First-principles data

crystal	space group	method	calculated onset above band gap [eV]	onset of direct absorption at 10 per μm [eV]	direct absorption at 589 nm [per μm]	efficiency of an ideal solar cell 0.5 μm thick by direct absorption [%]
NaAcCd2O4	I4/mmm	r2SCAN shifted to the HSE06 gap	1.03	3.44	0.35	13.6
Al2C	P63/mmc	r2SCAN shifted to the HSE06 gap	0.78	1.78	12	5.2
KCr3Te3	P63/m	r2SCAN shifted to the HSE06 gap	0.04	1.28	14	31.7
Ag3VTe4	Pmn21	r2SCAN+rVV10 shifted to the HSE06 gap	0.40	1.21	37	14.9